compound & symmetry & functional & result \\
\hline
Nb3W(PO4)6 & R3 & r²SCAN+U & effective density of valence states at 300 K 1.3e+21 per cm³; distance to the next valence band of its spin 0.00 eV; distance to the valence top of the other spin 2.65 eV \\
ordered Y$_{2}$S$_{2}$Te$_{0.5}$Se$_{0.5}$ & C2/m & r²SCAN+D3(BJ) & mean electron effective mass 0.45 m_e \\